PET-OMat-S (machine-learned potential) run on Y4RhNi [C2/c] finished: volume of the unit cell (24 atoms) = 598.6 Å³
DFT-PBE run on Lu2Fe9Ni3Sb7 [P-6] finished: volume of the unit cell = 353.9 Å³, number of atoms in the cell = 21
PET-OMat-S (machine-learned potential) run on Hf2Ni [I4/mcm] finished: volume of the unit cell (Z = 4) = 214.2 Å³
WC run on ScPt2Cd [P4/mmm] finished: volume of the unit cell = 67.24 Å³, number of atoms in the cell = 4, volume per atom = 16.81 Å³
MACE-MPA-0 (machine-learned potential) run on MgPtSi [Pnma] finished: volume of the unit cell (Z = 4) = 194.6 Å³
DFT-r2SCAN run on Sm2ErSi2 [P4/mbm] finished: volume of the unit cell (Z = 2) = 244.7 Å³, volume per atom = 24.47 Å³
MACE-MPA-0 (machine-learned potential) run on AcOH [R-3m] finished: volume of the unit cell (hexagonal axes) = 328.4 Å³, number of formula units Z = 6
DFT-PBEsol run on Zn2Hg2SeTe2S [P1] finished: volume of the unit cell = 437.1 Å³, number of formula units Z = 2
SevenNet-0 (machine-learned potential) run on HfSiO4 [I-4m2] finished: volume of the unit cell = 139.7 Å³, number of atoms in the cell = 12, volume per atom = 11.64 Å³
PET-OMat-S (machine-learned potential) run on GaGeSbTe4 [I-4m2] finished: volume of the unit cell = 419.8 Å³, number of formula units Z = 2
DFT-PBEsol run on TaNbZnNi [P4mm] finished: volume of the unit cell = 58.90 Å³, number of atoms in the cell = 4, volume per atom = 14.72 Å³
r2SCAN+D3(BJ) run on HfPtSSe3 [P3m1] finished: volume of the unit cell = 137.3 Å³, number of formula units Z = 1, volume per atom = 22.88 Å³
AFQMC run on ZrNH [F-43m] finished: volume of the unit cell = 124.2 Å³, number of formula units Z = 4
DFT-PBE run on Sb4AlP5 [R3m] finished: volume of the unit cell (hexagonal axes) = 983.2 Å³, number of atoms in the cell = 30
rev-vdW-DF2 run on Na2MnGe2Se6 [I4/mcm] finished: volume of the unit cell (44 atoms) = 1143 Å³
DFT (LDA) run on KSrCO3F [P-6m2] finished: volume of the unit cell = 104.6 Å³, number of atoms in the cell = 7
BEEF-vdW run on K3BAs2 [C2/c] finished: volume of the unit cell = 786.2 Å³, number of formula units Z = 4, volume per atom = 32.76 Å³
DFT-HSE06 run on NiPdAu2In8 [I4/mmm] finished: volume of the unit cell = 531.3 Å³, number of formula units Z = 2
DFT-PBEsol run on CrMo2Rh6Pt3 [C2/m] finished: volume of the unit cell (24 atoms) = 336.6 Å³
EAM (force field) run on PtAu3 [P-6m2] finished: volume of the unit cell (4 atoms) = 66.32 Å³
DFT-PBEsol run on Fe3PdNi12 [P4/mmm] finished: volume of the unit cell (16 atoms) = 173.2 Å³
MS0 run on KIrS2 [R3m] finished: volume of the unit cell (hexagonal axes, Z = 3) = 241.8 Å³
DFT-PBEsol run on ScTaSbP [P63mc] finished: volume of the unit cell (8 atoms) = 154.0 Å³
rev-vdW-DF2 run on tungstenite (WS2) [P63/mmc] finished: volume of the unit cell (Z = 2) = 108.0 Å³
r2SCAN+rVV10 run on SnSiF [P2] finished: volume of the unit cell (78 atoms) = 1682 Å³, volume per atom = 21.56 Å³
DFT-r2SCAN run on VBiO3 [Pnma] finished: volume of the unit cell (Z = 4) = 239.2 Å³
r2SCAN+D3 run on α-TiNI [Pmmn] finished: volume of the unit cell (6 atoms) = 124.7 Å³
PBE+D3(BJ) run on AlBNP [P-6m2] finished: volume of the unit cell = 56.25 Å³, number of formula units Z = 1
rVV10 run on C2N2Te3 [Pnma] finished: volume of the unit cell (28 atoms) = 713.8 Å³, volume per atom = 25.49 Å³
GFN1-xTB (tight binding) run on GaB3N2As2 [P3m1] finished: volume of the unit cell = 90.22 Å³, number of atoms in the cell = 8
DFT-PBE run on Mg2In2O5 [C2/m] finished: volume of the unit cell (Z = 4) = 443.0 Å³
r2SCAN+rVV10 run on LaY3P4 [R-3m] finished: volume of the unit cell (hexagonal axes, 24 atoms) = 583.7 Å³, volume per atom = 24.32 Å³